Cs4SbP3 (Pmmm) | r²SCAN+rVV10 | total magnetic moment per atom: 0.00 μB per atom
hexacelsian (barium aluminum silicate) (P-3) | r²SCAN | total magnetic moment per atom: 0.00 μB per atom
ThIrSe (P4/nmm) | r²SCAN | total magnetic moment per atom: 0.00 μB per atom
fluorite-type barium dibromide (Fm-3m) | r²SCAN+rVV10 | total magnetic moment per atom: 0.00 μB per atom
Cs2CdTe2 (Ibam) | PBE | total magnetic moment per atom: 0.00 μB per atom
AlF3 (Fd-3m) | r²SCAN+rVV10 | total magnetic moment per atom: 0.00 μB per atom
MnNi3 (P63/mmc) | r²SCAN | total magnetic moment per atom: 1.42 μB per atom; vs experimental value: MnNi3 (phase not stated): saturation moment per atom = 1.02 μB
Hf2NbHS6 (R3m) | r²SCAN+rVV10 | total magnetic moment per atom: 0.00 μB per atom
LaBiFe2O6 (R-3) | r²SCAN+rVV10 | total magnetic moment per atom: 0.00 μB per atom
Ta4SeS (P4mm) | rev-vdW-DF2 | total magnetic moment per atom: 0.00 μB per atom
Rh2In9 (P21/c) | r²SCAN | total magnetic moment per atom: 0.00 μB per atom
NaAlSi3O8 (P-1) | r²SCAN | total magnetic moment per atom: 0.00 μB per atom